| crystal | space group | theory | result |
|---|---|---|---|
| SnPbCa2O6 | P21/c | HSE06 | unit cell volume 258.5 Å³; number of formula units Z 2 |
| Al3CuY3Si2 | P-62m | PET-OMAD-S (machine-learned potential) | cell volume 167.8 Å³; number of atoms in the cell 9; volume per atom 18.64 Å³ |